{"compound": "Ba₃Al₄O₉ (barium aluminum oxide)", "space_group": "P1̄, triclinic", "system": "K substitutional on Ba, 2i site, fractional coordinates 0.3, 0.22, 0.46, growth regime where this defect forms most readily", "method": "r²SCAN with HSE06 band edges", "remark": "further charges may be stable", "formation energy (E_F = E_g/2) [eV]": 0.25}
{"compound": "LiCa2C3H", "space_group": "P4/mbm", "system": "N on C's site, site 4g at 0.36 0.86 0, in the growth that favours it most", "method": "r²SCAN with HSE06 band edges", "remark": "further charges may be stable", "formation energy (E_F = E_g/2) [eV]": 0.42}
{"compound": "InAsS₃", "space_group": "Cmc2₁, orthorhombic", "system": "vacant As site, Δμ at the growth limit of lowest defect ΔH_f", "method": "r²SCAN+rVV10 with HSE06 band edges", "remark": "further charges may be stable", "formation energy (E_F = E_g/2) [eV]": 0.42}
{"compound": "4H-SiC", "space_group": "P63mc", "system": "V on C's site, site 2a at 0 0 0.19, in the growth that favours it most", "method": "r²SCAN with HSE06 band edges", "formation energy (E_F = E_g/2) [eV]": 7.46}
{"compound": "ordered MoSe₀.₅S₁.₅", "space_group": "P3m1, trigonal", "system": "F substitutional on S, Wyckoff 1a (0, 0, 0.37), at the chemical potential limit that most favors the defect", "method": "r²SCAN+rVV10 with HSE06 band edges", "remark": "further charges may be stable", "formation energy (E_F = E_g/2) [eV]": 1.23}
{"compound": "BaZrO₃ (barium zirconium oxide)", "space_group": "R3̄c, rhombohedral", "system": "vacant O site, Δμ at the growth limit of lowest defect ΔH_f", "method": "r²SCAN with HSE06 band edges", "remark": "further charges may be stable", "formation energy (E_F = E_g/2) [eV]": -1.79}
{"compound": "ordered Ga₀.₂₅Al₁.₇₅O₃", "space_group": "R3̄, rhombohedral", "system": "Ga-on-Al antisite, 18f position, fractional coordinates 0.0, 0.5, 0.15, synthesis conditions most favouring the defect", "method": "r²SCAN with HSE06 band edges", "remark": "further charges may be stable", "formation energy (E_F = E_g/2) [eV]": 0.22}
{"compound": "CsBiF₆ (cesium bismuth fluoride)", "space_group": "R3̄, rhombohedral", "system": "Zr substitutional on Bi, Δμ at the growth limit of lowest defect ΔH_f", "method": "r²SCAN with HSE06 band edges", "formation energy (E_F = E_g/2) [eV]": 1.95}
{"compound": "Ga5P3Se3", "space_group": "Pmm2", "system": "Se vacancy, site 1b at 0 0.5 0.26, in the growth that favours it most", "method": "r²SCAN with HSE06 band edges", "formation energy (E_F = E_g/2) [eV]": 1.26}
{"compound": "ordered SiSe₁.₅S₀.₅", "space_group": "Cm, monoclinic", "system": "P substitutional on Si, Δμ at the growth limit of lowest defect ΔH_f", "method": "r²SCAN+rVV10 with HSE06 band edges", "formation energy (E_F = E_g/2) [eV]": 1.01}
{"compound": "ordered Ba₀.₇₅Sr₀.₂₅TiO₃", "space_group": "I4mm, tetragonal", "system": "vacant O site, Wyckoff position 8c at (0.25, 0.25, 0.48), growth conditions giving the defect its lowest formation energy", "method": "r²SCAN with HSE06 band edges", "remark": "further charges may be stable; By its imaginary polar vibration the perfect crystal would distort at 0 K, and these numbers are for the undistorted form", "formation energy (E_F = E_g/2) [eV]": -2.80}
{"compound": "zinc-blende BeSe", "space_group": "F4̄3m, cubic", "system": "N substitutional on Se, Δμ at the growth limit of lowest defect ΔH_f", "method": "r²SCAN with HSE06 band edges", "formation energy (E_F = E_g/2) [eV]": 1.16}
{"compound": "stibnite-type BiSbSe₃", "system": "Bi-on-Sb antisite, Δμ at the growth limit of lowest defect ΔH_f", "method": "r²SCAN+rVV10 with HSE06 band edges", "formation energy (E_F = E_g/2) [eV]": 0.01}
{"compound": "CuPt-ordered GaAlAs2", "space_group": "R3m", "system": "Eu on Ga's site, in the growth that favours it most", "method": "r²SCAN with HSE06 band edges", "remark": "further charges may be stable", "formation energy (E_F = E_g/2) [eV]": 2.52}
{"compound": "beta-SrCN₂", "system": "vacant N site, Δμ at the growth limit of lowest defect ΔH_f", "method": "r²SCAN with HSE06 band edges", "formation energy (E_F = E_g/2) [eV]": 0.22}
{"compound": "BaGaAlTe4", "space_group": "P4/nbm", "system": "Mg on Ga's site, in the growth that favours it most", "method": "r²SCAN+rVV10 with HSE06 band edges", "remark": "further charges may be stable", "formation energy (E_F = E_g/2) [eV]": 0.53}
{"compound": "Li3DySb2", "space_group": "P-3m1", "system": "Li vacancy, site 1a at 0 0 0, in the growth that favours it most", "method": "r²SCAN with HSE06 band edges", "remark": "Its formation energy is below zero at every Fermi level, so either the crystal takes up this defect in bulk, or a competing phase that would limit it isn't listed", "formation energy (E_F = E_g/2) [eV]": -0.23}
{"compound": "HgP2", "space_group": "P43212", "system": "N on P's site, site 8b at 0.02 0.02 0.63, in the growth that favours it most", "method": "r²SCAN with HSE06 band edges", "formation energy (E_F = E_g/2) [eV]": 1.92}
{"compound": "BaMg₂Sb₂ (barium magnesium antimonide)", "space_group": "P3̄m1, trigonal", "system": "Mg-on-Ba antisite, Δμ at the growth limit of lowest defect ΔH_f", "method": "r²SCAN+rVV10 with HSE06 band edges", "formation energy (E_F = E_g/2) [eV]": 0.64}
{"compound": "ordered CdTe₀.₂S₀.₈", "space_group": "I4̄m2, tetragonal", "system": "vacant Te site, Δμ at the growth limit of lowest defect ΔH_f", "method": "r²SCAN+rVV10 with HSE06 band edges", "formation energy (E_F = E_g/2) [eV]": 1.13}
{"compound": "CaCuP", "space_group": "P63/mmc", "system": "Si on P's site, in the growth that favours it most", "method": "r²SCAN with HSE06 band edges", "remark": "further charges may be stable", "formation energy (E_F = E_g/2) [eV]": -0.09}
{"compound": "Sb₄(P₂Se₆)₃", "space_group": "P2₁/c, monoclinic", "system": "S substitutional on Se, Wyck. 4e, frac. coords 0.43 0.14 0.38, defect's lowest-energy growth limit", "method": "r²SCAN+rVV10 with HSE06 band edges", "formation energy (E_F = E_g/2) [eV]": -0.02}
{"compound": "LaAg3P2S8", "space_group": "C2/c", "system": "As on S's site, site 8f at 0.13 0.05 0.02, in the growth that favours it most", "method": "r²SCAN with HSE06 band edges", "formation energy (E_F = E_g/2) [eV]": 0.89}
{"compound": "AgBi₂InS₅ (silver bismuth indium sulfide)", "space_group": "Cmc2₁, orthorhombic", "system": "vacant Ag site, Δμ at the growth limit of lowest defect ΔH_f", "method": "r²SCAN with HSE06 band edges", "formation energy (E_F = E_g/2) [eV]": 0.25}
{"compound": "GaAl₂As₃ (gallium aluminum arsenide)", "space_group": "Cc, monoclinic", "system": "vacant As site, Wyckoff 4a (0.37, 0.42, 0.12), at the chemical potential limit that most favors the defect", "method": "r²SCAN with HSE06 band edges", "remark": "further charges may be stable", "formation energy (E_F = E_g/2) [eV]": 3.20}
{"compound": "Sr₆Al₇O₁₆F", "space_group": "I4̄2d, tetragonal", "system": "O-on-F antisite, Δμ at the growth limit of lowest defect ΔH_f", "method": "r²SCAN with HSE06 band edges", "remark": "further charges may be stable", "formation energy (E_F = E_g/2) [eV]": 1.19}
{"compound": "stibioclaudetite (SbAsO₃)", "system": "N substitutional on O, Wyck. 4e, frac. coords 0.35 0.64 0.45, defect's lowest-energy growth limit", "method": "r²SCAN+rVV10 with HSE06 band edges", "remark": "further charges may be stable", "formation energy (E_F = E_g/2) [eV]": 2.30}
{"compound": "Sr3Mg2Cu2As4", "space_group": "P-3m1", "system": "Zn on Cu's site, in the growth that favours it most", "method": "r²SCAN with HSE06 band edges", "formation energy (E_F = E_g/2) [eV]": 0.57}
{"compound": "Ca₂Ti₃O₈ (calcium titanium oxide)", "space_group": "C2/m, monoclinic", "system": "N substitutional on O, 4i site, fractional coordinates 0.1, 0, 0.41, growth regime where this defect forms most readily", "method": "r²SCAN with HSE06 band edges", "remark": "further charges may be stable", "formation energy (E_F = E_g/2) [eV]": 2.06}
{"compound": "BiScS₃ (bismuth scandium sulfide)", "space_group": "P2₁/m, monoclinic", "system": "S-on-Bi antisite, Δμ at the growth limit of lowest defect ΔH_f", "method": "r²SCAN+rVV10 with HSE06 band edges", "formation energy (E_F = E_g/2) [eV]": 0.86}
{"compound": "wurtzite CdSe", "space_group": "P6₃mc, hexagonal", "system": "As substitutional on Se, Δμ at the growth limit of lowest defect ΔH_f", "method": "r²SCAN+rVV10 with HSE06 band edges", "formation energy (E_F = E_g/2) [eV]": 0.97}
{"compound": "BiCuPdSe₃ (bismuth copper palladium selenide)", "space_group": "P2₁2₁2₁, orthorhombic", "system": "vacant Cu site, Δμ at the growth limit of lowest defect ΔH_f", "method": "r²SCAN with HSE06 band edges", "formation energy (E_F = E_g/2) [eV]": 0.58}